First-principles data

| Formula | Space group | Functional | Result |
|---|---|---|---|
| lithium indium plutonium sulfide (Li3InPu3S8) | R-3m | r²SCAN | saturation magnetic polarisation Js 0.49 T; spin polarization at EF 100 % |
| CoBe5 intermetallic | F-43m | r²SCAN | saturation magnetic polarisation Js 0.033 T; spin polarization at EF -19 % |
| strontium plutonium nickel phosphide (SrPuNi2P2) | P-3m1 | r²SCAN | saturation magnetic polarisation Js 0.50 T; spin polarization at EF 72 % |
| Ba6N6OTc2 | R-3 | r²SCAN | saturation magnetic polarisation Js 0.071 T; spin polarization at EF 98 % |
| Ti3TaMn4 intermetallic | Pmmm | r²SCAN | saturation magnetic polarisation Js 0.26 T; spin polarization at EF -66 % |
| HfTiInAl intermetallic | P4mm | r²SCAN | saturation magnetic polarisation Js 0.059 T; spin polarization at EF -33 % |
| thallium manganese zirconium selenide (Tl3Mn2ZrSe6) | C2/m | r2SCAN+rVV10 | saturation magnetic polarisation Js 0.36 T; spin polarization at EF 88 % |
| lanthanum nitride (La2N) | R-3m | r2SCAN+rVV10 | saturation magnetic polarisation Js 0.13 T; spin polarization at EF -7 % |
| Ni2PdCuN | P4/mmm | r²SCAN | saturation magnetic polarisation Js 0.21 T; spin polarization at EF -50 % |
| potassium silver gallium fluoride (KAgGaF6) | C2 | r²SCAN | saturation magnetic polarisation Js 0.079 T |
| cerium uranium sulfide (CeU2S5) | Pna21 | r²SCAN | saturation magnetic polarisation Js 0.38 T |
| Rh3PdPt3 | R-3 | r²SCAN | saturation magnetic polarisation Js 0.48 T; spin polarization at EF 20 % |
| LiMoO2 | R-3m | r2SCAN+U | saturation magnetic polarisation Js 0.00 T; ferromagnetic stabilization energy relative to the lowest competing magnetic order -228 meV per magnetic atom |
| lithium europium oxide (Li2Eu5O8) | C2/m | r²SCAN | saturation magnetic polarisation Js 1.83 T; spin polarization at EF 100 % |
| Ni(SO4)2 | R3 | r2SCAN+U | saturation magnetic polarisation Js 0.21 T |
| lead cobalt plutonium oxide (Pb2CoPuO6) | C2/m | r2SCAN+U | saturation magnetic polarisation Js 0.42 T |
| strontium zinc ruthenium oxide (Sr2ZnRuO6) | C2/m | r²SCAN | saturation magnetic polarisation Js 0.19 T; spin polarization at EF 100 % |
| thallium chromium neptunium sulfide (Tl2CrNp2S6) | C2/m | r2SCAN+rVV10 | saturation magnetic polarisation Js 0.40 T |
| EuAsO2Br | P21/m | r²SCAN | saturation magnetic polarisation Js 0.79 T |
| weberite-type CrF7MgNa2 | - | r2SCAN+U | saturation magnetic polarisation Js 0.26 T |
| Co2Pt9Zn intermetallic | P4/mmm | r²SCAN | saturation magnetic polarisation Js 0.39 T; spin polarization at EF -1 % |
| Ni4CuIn | F-43m | r²SCAN | saturation magnetic polarisation Js 0.19 T; spin polarization at EF -34 % |
| La16Al13 | P-62m | r²SCAN | saturation magnetic polarisation Js 0.006 T; spin polarization at EF 4 % |
| sodium silver zinc fluoride (NaAg2ZnF6) | P21/c | r²SCAN | saturation magnetic polarisation Js 0.090 T; spin polarization at EF -100 % |